Computed values

Ce5NpN6 in #12 by r2SCAN → nearest neighbours (Np–N) 2.45 Å, nearest neighbours (Ce–N) 2.52 Å